Computed values

r²SCAN predicts that Lu3O7Ru (Amm2) has an ω_max of 839 cm⁻¹, a mean phonon frequency of 332 cm⁻¹, a Debye temp. (from avg. phonon frequency) of 637 K, a widest gap in the phonon density of states of 11 cm⁻¹, a vibrational zero-point energy of 61.8 meV/atom and a specific heat capacity at constant volume cV (T = 298 K) of 0.292 J g⁻¹ K⁻¹.

r²SCAN gives Mo3V2W2 (C2/m) a volume-normalized absorption cross section of a small nanosphere in water (400–700 nm) of 10 μm²/μm³ and a volume-normalized absorption cross section of a small nanosphere in water (700–1350 nm) of 3.8 μm²/μm³.